Simulation summary

According to r²SCAN, BiGaSn (space group I4mm) has an average volume per atom of 25.9 Å^3/atom.
According to HSE06, the Sc–Sc complex (Sc_Hf–Sc_Hf) in monoclinic HfO2 (space group P21/c) has a metastable (-/0) level relative to the valence band maximum of 1.55 eV, a metastable (-/0) level's depth below the conduction band minimum of 4.14 eV, a metastable (2-/-) level relative to the valence band maximum of 0.96 eV and a metastable (2-/-) level's depth below the conduction band minimum of 4.73 eV.
At the r²SCAN level, Pb3AlF9·H2O (space group P-1) shows a F a-axis RMS displacement at 298 K of 0.144 Å, a u_rms(F) along b at 298 K of 0.153 Å and a square root of the c-axis mean-square displacement (MSD) of F at 298 K of 0.143 Å.
According to r2SCAN+U, Ca2MnPuO6 (space group R-3) has a computed minimum vertical gap between the valence and conduction bands of 1.39 eV and a computed E_g^SOC of 1.22 eV.
According to r2SCAN+rVV10, a hole trapped by its own lattice distortion in SeTe (space group P1) (remark: no self-trapped carrier was found) has a self-trapping energy of 0.00 eV.
At the r²SCAN level, FeIrRh3 (space group P21/m) shows an abs(m_spin) on Fe (SOC) of 3.29 Bohr magnetons.
According to r2SCAN+rVV10, a film of I4/m Nb5Se4(110) on Fm-3m CaSe(100) has a minimum interfacial distance of 2.87 Å and an interface dipole of 0.555 eV.
According to r²SCAN, CoSc4Zr (space group C2/m) has a DOS at E_F of 0.88 per eV per atom.